Simulation summary

* CaNbRh [P4/nmm]: r2SCAN+rVV10 mean interband ε2 from 800 to 2500 nm 38
* Zr₅AgIn₃ [P6₃/mcm]: r²SCAN field gradient Vzz (Ag) -0.86 ×10²¹ V/m², field gradient's asymmetry (Ag) 0.00, field gradient Vzz (In) -6.54 ×10²¹ V/m², field gradient's asymmetry (In) 0.72, quadrupole coupling size (In) 122 MHz, highest NQR line (In) 19.5 MHz
* lithium chloride monoammoniate [Cmc2₁]: r2SCAN+rVV10 electron mass within layers 0.53 m_e, electron density of states mass 0.51 m_e, effective density of conduction states at 300 K 9.1e+18 per cm³, distance to the next conduction band 1.57 eV, hole mass 2.3 m_e, hole mass within layers 2.6 m_e
* MgHf5Ru6 [Immm]: r²SCAN states at the Fermi level per eV per atom of its element (Hf 5d) 0.27, states at the Fermi level per eV per atom of its element (Ru 4d) 0.25
* CeNi2Sn2 [P4/nmm]: r²SCAN log moment slope with log volume 0.72, hydrostatic bulk modulus 99.5 GPa
* chalcopyrite AgGaSe2 [I-42d], interstitial Ga: HSE (remark: further charges may be stable) transition level above valence band (+1/0) 1.39 eV, transition level below conduction band (+1/0) 0.01 eV
* LaCo₂Zn₅ [Immm], (010) slab, 7.2 Å film: HSE12s calculated band gap 0.00 eV
* Ca₂NiMnCm₂O₈ [Cm]: r2SCAN+U formation energy -2.84 eV/atom
* ScNbMoGa [P4mm], +1% biaxial strain in the (110) plane, other dimensions held: r²SCAN density of states within about 0.2 eV of the Fermi level 0.645 states/eV per atom, mean Fermi velocity 3.390 10⁵ m/s, energy relative to the unstrained cell 2.990 meV/atom, mean in-plane stress, positive in tension 2.665 GPa
* RbI3O8 [P-4]: r2SCAN+rVV10 energy above hull 22 meV/atom, cohesive energy 2.92 eV/atom, density 4.86 g/cm³, formation energy with spin-orbit coupling -0.576 eV/atom
* Y₃Ru₂Ga₄ [C2/m]: r²SCAN width of hyperbolic range 0.00 eV, mean interband ε2 from 800 to 2500 nm 40
* HfO2 [Pca21], Si on Hf's site next to Ta on Hf's site: HSE (remark: some electrons of Si_Hf–Ta_Hf(-4) may be the host's own; the host may rearrange around Si_Hf–Ta_Hf(-4)) transition level above valence band (-2/-4) 5.44 eV, transition level below conduction band (-2/-4) 0.65 eV
* Sc₈PSe₄S₃ [R3̄m]: r²SCAN mean Bader basin volume (Sc) 11.1 Å³, mean Bader basin volume (P) 26.9 Å³, mean Bader basin volume (Se) 29.0 Å³, mean Bader basin volume (S) 25.1 Å³
* Cs₄RbKP₂ [P6̄2m]: HSE calculated band gap 0.59 eV
* Tl₃Nd₂HoS₆ [C2/m]: r2SCAN+rVV10 electrons per atom (filled shells, Tl 6s) 1.9, band centre from the valence band top (filled shells, Tl 6s) -4.53 eV, electrons per atom (filled shells, Tl 6p) 0.9, electrons per atom (filled shells, Nd 5d) 1.8, electrons per atom (filled shells, Ho 5d) 1.8, electrons per atom (filled shells, S 3p) 4.7
* NaCa₂PuF₈ [I4/mmm]: r2SCAN+U mean Bader basin volume (Na) 8.2 Å³, mean Bader basin volume (Ca) 11.4 Å³, mean Bader basin volume (Pu) 17.7 Å³, mean Bader basin volume (F) 14.7 Å³
* Y₂ScZnN [P4/mmm]: r²SCAN electrons per atom (filled shells, Y 4d) 2.1, band centre from the Fermi level (filled shells, Y 4d) -1.81 eV, electrons per atom (filled shells, Sc 3d) 1.7, band centre from the Fermi level (filled shells, Sc 3d) -1.89 eV, electrons per atom (filled shells, Zn 3d) 9.9, band centre from the Fermi level (filled shells, Zn 3d) -6.62 eV
* LiBiMgBr₆ [P3̄1c]: r2SCAN+rVV10 energy above hull 24 meV/atom, cohesive energy 2.95 eV/atom, density 4.69 g/cm³, formation energy with spin-orbit coupling -1.250 eV/atom
* a-(SiO₂)₀.₆₅₄(Al₂O₃)₀.₂₈₂(TiO₂)₀.₀₆₄: r²SCAN (remark: a learned potential made the glass) formation energy -2.992 eV/atom
* Mn2Am2O7 [Fd-3m]: HSE calculated gap of one spin 4.44 eV
* Mg₆AgSn [P4/mmm]: SevenNet-l3i5 (machine-learned potential) lowest optical phonon at the zone centre (negative if imaginary) 52.31 cm⁻¹
* ordered Hf₀.₂₅Ti₀.₇₅O₂ [P2/c], vanadium on the Ti site: the study of a defect (r2SCAN, against HSE06's band edges) defect's formation energy in mid-gap, under the growth that favours it -0.08 eV, defect's formation energy in mid-gap on its cheapest site, under the growth that favours it -0.08 eV
* Y₄AgTeSe₂ [P2/m]: r2SCAN+rVV10 mean Bader basin volume (Ag) 35.1 Å³, mean Bader basin volume (Y) 16.6 Å³, mean Bader basin volume (Te) 38.9 Å³, mean Bader basin volume (Se) 32.0 Å³
* Sc2PdAl [Fm-3m]: r²SCAN plasma frequency 5.02 eV, rms Fermi velocity 5.54 ×10⁵ m/s, resistivity times mean free path 11.3 ×10⁻¹⁶ Ω m²